First-principles data

| compound | symmetry | theory | result |
|---|---|---|---|
| As1 I2 La2 | No. 164 | r2SCAN+rVV10, harmonic | top of the phonon spectrum by r2SCAN 189 cm⁻¹; vibrational entropy at 298 K by r2SCAN 224.5 J/(mol K); frequency of the most imaginary phonon by r2SCAN with dispersion forces (negative, or 0 if there is none) 0 cm⁻¹ |
| Ac3Zn2Si4 | C2/m | r2SCAN+rVV10, harmonic | top of the phonon spectrum by r2SCAN 386 cm⁻¹; vibrational entropy at 298 K by r2SCAN 306.0 J/(mol K); most imaginary phonon (negative, or 0 if there is none) by r2SCAN 0 cm⁻¹; root-mean-square displacement of Zn along one axis at 0 K by r2SCAN with dispersion forces 0.0451 Å; mean frequency of Zn's vibrations by r2SCAN 149 cm⁻¹; mean force constant of Zn by r2SCAN 102 N/m |